Simulation summary

When SrCaFe(PO4)2 (P-1) is calculated with r2SCAN+U, the ΔE_hull is 15 meV atom⁻¹ and the ρ is 3.76 g/cm3.
We ran r2SCAN+rVV10 on monoclinic Sb2Te5 (No. 12) and found that its ΔE_hull is 109 meV atom⁻¹, its cohesive energy of the solid is 2.57 eV per atom, its ρ is 5.34 g/cm3 and its ΔH_f (incl. SOC) is 0.023 eV per atom.
We ran r2SCAN+rVV10 on Rb3Ce2PuTe6 (C2/m) and found that its ΔE_hull is 0.0 meV atom⁻¹, its cohesive energy of the solid is 4.09 eV per atom, its ρ is 5.44 g/cm3 and its ΔH_f (incl. SOC) is -1.580 eV per atom.
We ran r²SCAN on orthorhombic K2MgHF3 (No. 71) and found that its ΔE_hull is 17 meV atom⁻¹, its cohesive energy of the solid is 3.82 eV per atom and its ρ is 2.60 g/cm3.
When Ba4AsSe2I (P2/m) is calculated with r2SCAN+rVV10, the ΔE_hull is 55 meV atom⁻¹, the cohesive energy of the solid is 4.37 eV per atom, the ρ is 4.93 g/cm3 and the ΔH_f (incl. SOC) is -2.018 eV per atom.
We ran r2SCAN+rVV10 on monoclinic Cs2BeBr4 (No. 11) and found that its ΔE_hull is 16 meV atom⁻¹, its cohesive energy of the solid is 3.36 eV per atom and its ρ is 3.98 g/cm3.
When monoclinic Cs6Au2H3Cl (No. 12) is calculated with r2SCAN+rVV10, the ΔE_hull is 26 meV atom⁻¹, the cohesive energy of the solid is 2.34 eV per atom, the ρ is 4.86 g/cm3 and the ΔH_f (incl. SOC) is -0.607 eV per atom.
When tetragonal Cu2FeInTe4 (No. 82) is calculated with r2SCAN+rVV10, the ΔE_hull is 56 meV atom⁻¹, the cohesive energy of the solid is 3.41 eV per atom, the ρ is 6.02 g/cm3 and the ΔH_f (incl. SOC) is -0.170 eV per atom.
We ran r2SCAN+rVV10 on orthorhombic C7H6AgNO2 (No. 33) and found that its ΔE_hull is 203 meV atom⁻¹, its cohesive energy of the solid is 5.05 eV per atom and its ρ is 2.42 g/cm3.
We ran r2SCAN+rVV10 on rhombohedral SrHgI2 (No. 166) and found that its ΔE_hull is 122 meV atom⁻¹, its cohesive energy of the solid is 2.73 eV per atom, its ρ is 5.02 g/cm3 and its ΔH_f (incl. SOC) is -1.300 eV per atom.
We ran r2SCAN+U+rVV10 on trigonal KPuVBr6 (No. 163) and found that its ΔE_hull is 50 meV atom⁻¹, its ρ is 4.44 g/cm3 and its ΔH_f (incl. SOC) is -1.662 eV per atom.
We ran r²SCAN on rhombohedral CdAl4As4S (No. 160) and found that its ΔE_hull is 0.0 meV atom⁻¹, its cohesive energy of the solid is 3.66 eV per atom and its ρ is 3.94 g/cm3.
When orthorhombic RaV2O6 (No. 21) is calculated with r²SCAN, the ΔE_hull is 0.0 meV atom⁻¹, the cohesive energy of the solid is 5.91 eV per atom, the ρ is 4.74 g/cm3 and the ΔH_f (incl. SOC) is -2.817 eV per atom.
We ran r2SCAN+U on triclinic CrTa2O5N (No. 1) and found that its ΔE_hull is 45 meV atom⁻¹, its ρ is 8.33 g/cm3 and its ΔH_f (incl. SOC) is -2.612 eV per atom.
When triclinic C9H10NO9Tb (No. 2) is calculated with r2SCAN+rVV10 (remark: 4f levels left out), the ΔE_hull is 116 meV atom⁻¹ and the ρ is 2.45 g/cm3.
We ran r²SCAN on Sr4ZnRe2O12 (R-3m) and found that its ΔE_hull is 7 meV atom⁻¹, its cohesive energy of the solid is 5.54 eV per atom, its ρ is 6.83 g/cm3 and its ΔH_f (incl. SOC) is -2.486 eV per atom.